DFT results

When tetragonal BeIn<sub>2</sub>S<sub>4</sub> (I-42m) is calculated with r2SCAN, the lattice vibrational entropy at 50 K is 23.1 J/(mol K), the lattice vibrational entropy at 100 K is 65.1 J/(mol K), the lattice vibrational entropy at 200 K is 138.6 J/(mol K), the lattice vibrational entropy at 298 K is 195.3 J/(mol K), the lattice vibrational entropy at 600 K is 307.3 J/(mol K) and the lattice vibrational entropy at 1000 K is 394.8 J/(mol K). When tetragonal Y<sub>3</sub>ZrPt<sub>12</sub> (P4/mmm) is calculated with r2SCAN, the convex hull distance ΔE<sub>hull</sub> is 1 meV/atom, the energy of cohesion is 6.47 eV/atom, the electronic density of states at the Fermi level N(E<sub>F</sub>) is 0.59 per eV per atom, the Sommerfeld parameter γ from the bare DOS at E<sub>F</sub> is 22.4 mJ/(mol K²), the crystal density is 16.53 g cm⁻³ and the energy of formation including the spin-orbit interaction is -1.039 eV/atom. We ran r2SCAN on tetragonal BaSr<sub>2</sub>F<sub>6</sub> (I4/mmm) and found that its lattice vibrational entropy at 50 K is 18.9 J/(mol K), its lattice vibrational entropy at 100 K is 72.9 J/(mol K), its lattice vibrational entropy at 200 K is 180.9 J/(mol K), its lattice vibrational entropy at 298 K is 259.2 J/(mol K), its lattice vibrational entropy at 600 K is 408.6 J/(mol K) and its lattice vibrational entropy at 1000 K is 522.0 J/(mol K). We ran r2SCAN on orthorhombic Sc<sub>6</sub>Fe<sub>2</sub>Rh (Immm) and found that its convex hull distance ΔE<sub>hull</sub> is 85 meV/atom, its energy of cohesion is 4.55 eV/atom, its electronic density of states at the Fermi level N(E<sub>F</sub>) is 0.85 per eV per atom, its Sommerfeld parameter γ from the bare DOS at E<sub>F</sub> is 18.09 mJ/(mol K²) and its crystal density is 4.60 g cm⁻³. When NbCoRuAl (F-43m) is calculated with r2SCAN, the convex hull distance ΔE<sub>hull</sub> is 64 meV/atom, the energy of cohesion is 5.80 eV/atom, the electronic density of states at the Fermi level N(E<sub>F</sub>) is 0.34 per eV per atom, the Sommerfeld parameter γ from the bare DOS at E<sub>F</sub> is 3.24 mJ/(mol K²) and the crystal density is 8.31 g cm⁻³. We ran r2SCAN on Mg2Ag3Zn (Cmmm) and found that its convex hull distance ΔE<sub>hull</sub> is 7 meV/atom, its energy of cohesion is 2.41 eV/atom, its electronic density of states at the Fermi level N(E<sub>F</sub>) is 0.24 per eV per atom, its Sommerfeld parameter γ from the bare DOS at E<sub>F</sub> is 3.42 mJ/(mol K²) and its crystal density is 7.08 g cm⁻³. We ran r2SCAN on trigonal Sr<sub>6</sub>NiPd (P-31c) and found that its convex hull distance ΔE<sub>hull</sub> is 47 meV/atom, its energy of cohesion is 2.59 eV/atom, its electronic density of states at the Fermi level N(E<sub>F</sub>) is 0.57 per eV per atom, its Sommerfeld parameter γ from the bare DOS at E<sub>F</sub> is 10.72 mJ/(mol K²) and its crystal density is 3.39 g cm⁻³. We ran PBEsol+DMFT on Rh3Sn (I4/mmm) and found that its electronic specific-heat coefficient γ is 19.236 mJ/(mol K²).